{"compound": "Mg2Pd3Hg", "space_group": "Cmmm", "method": "r2SCAN", "intensity reflection coefficient at 450 nm [%]": 51, "intensity reflection coefficient at 550 nm [%]": 57, "intensity reflection coefficient at 633 nm [%]": 66, "intensity reflection coefficient at 650 nm [%]": 68}
{"compound": "ZnAg2MgY4", "space_group": "R-3m", "method": "r2SCAN", "intensity reflection coefficient at 450 nm [%]": 42, "intensity reflection coefficient at 550 nm [%]": 46, "intensity reflection coefficient at 633 nm [%]": 48, "intensity reflection coefficient at 650 nm [%]": 49}
{"compound": "InAu4Pd", "space_group": "C2/m", "method": "r2SCAN", "intensity reflection coefficient at 450 nm [%]": 54, "intensity reflection coefficient at 550 nm [%]": 57, "intensity reflection coefficient at 633 nm [%]": 67, "intensity reflection coefficient at 650 nm [%]": 68}
{"compound": "PdCu2AsSe4", "space_group": "I-4", "method": "r2SCAN", "intensity reflection coefficient at 450 nm [%]": 36, "intensity reflection coefficient at 550 nm [%]": 35, "intensity reflection coefficient at 633 nm [%]": 30, "intensity reflection coefficient at 650 nm [%]": 29}
{"compound": "Ga2Ni6Sm3", "space_group": "Im-3m", "method": "r2SCAN", "intensity reflection coefficient at 450 nm [%]": 51, "intensity reflection coefficient at 550 nm [%]": 68, "intensity reflection coefficient at 633 nm [%]": 70, "intensity reflection coefficient at 650 nm [%]": 71}
{"compound": "GaPt2MgLa", "space_group": "I-4m2", "method": "r2SCAN", "intensity reflection coefficient at 450 nm [%]": 37, "intensity reflection coefficient at 550 nm [%]": 49, "intensity reflection coefficient at 633 nm [%]": 59, "intensity reflection coefficient at 650 nm [%]": 59}
{"compound": "Zn2AgSr2", "space_group": "C2/m", "method": "r2SCAN", "intensity reflection coefficient at 450 nm [%]": 64, "intensity reflection coefficient at 550 nm [%]": 69, "intensity reflection coefficient at 633 nm [%]": 70, "intensity reflection coefficient at 650 nm [%]": 70}
{"compound": "Co2MnHf8", "space_group": "C2/m", "method": "r2SCAN", "intensity reflection coefficient at 450 nm [%]": 55, "intensity reflection coefficient at 550 nm [%]": 54, "intensity reflection coefficient at 633 nm [%]": 55, "intensity reflection coefficient at 650 nm [%]": 55}
{"compound": "ZnHf2Sb", "space_group": "P21/m", "method": "r2SCAN", "intensity reflection coefficient at 450 nm [%]": 45, "intensity reflection coefficient at 550 nm [%]": 45, "intensity reflection coefficient at 633 nm [%]": 46, "intensity reflection coefficient at 650 nm [%]": 46}
{"compound": "CoCuRbSe3", "space_group": "P21/m", "method": "r2SCAN", "intensity reflection coefficient at 450 nm [%]": 36, "intensity reflection coefficient at 550 nm [%]": 39, "intensity reflection coefficient at 633 nm [%]": 36, "intensity reflection coefficient at 650 nm [%]": 36}
{"compound": "PtIrRuV", "space_group": "Pmmm", "method": "r2SCAN", "intensity reflection coefficient at 450 nm [%]": 71, "intensity reflection coefficient at 550 nm [%]": 70, "intensity reflection coefficient at 633 nm [%]": 68, "intensity reflection coefficient at 650 nm [%]": 68}
{"compound": "Zn5Au4Ag", "space_group": "P4/mmm", "method": "r2SCAN", "intensity reflection coefficient at 450 nm [%]": 63, "intensity reflection coefficient at 550 nm [%]": 65, "intensity reflection coefficient at 633 nm [%]": 72, "intensity reflection coefficient at 650 nm [%]": 76}
{"compound": "Ni2BaGe2", "space_group": "C2/m", "method": "r2SCAN", "intensity reflection coefficient at 450 nm [%]": 36, "intensity reflection coefficient at 550 nm [%]": 44, "intensity reflection coefficient at 633 nm [%]": 52, "intensity reflection coefficient at 650 nm [%]": 53}
{"compound": "NbTi2Zr", "space_group": "Pmma", "method": "r2SCAN", "intensity reflection coefficient at 450 nm [%]": 54, "intensity reflection coefficient at 550 nm [%]": 58, "intensity reflection coefficient at 633 nm [%]": 62, "intensity reflection coefficient at 650 nm [%]": 62}
{"compound": "SnGa2AuBa", "space_group": "I4mm", "method": "r2SCAN", "intensity reflection coefficient at 450 nm [%]": 56, "intensity reflection coefficient at 550 nm [%]": 55, "intensity reflection coefficient at 633 nm [%]": 56, "intensity reflection coefficient at 650 nm [%]": 56}
{"compound": "Rh2YCaAs2", "space_group": "P-3m1", "method": "r2SCAN", "intensity reflection coefficient at 450 nm [%]": 49, "intensity reflection coefficient at 550 nm [%]": 46, "intensity reflection coefficient at 633 nm [%]": 58, "intensity reflection coefficient at 650 nm [%]": 60}